Computed values

Br(S) in Ga2TeS4 [I4/m] was studied in r2SCAN+rVV10 with HSE06 band edges (remark: further charges may be stable), where its free-to-bound emission linewidth at 300 K (hole capture in charge state 0) equals 0.52 eV.

YMn2GeSi [I4mm] was studied in HSE12s (remark: doubtful), where its volume per atom equals 19 Å^3/atom.